First-principles data

With r²SCAN+rVV10, we obtain for CuIrRu8Ni6 in C2/m a volume of the unit cell (32 atoms) of 395.9 Å³.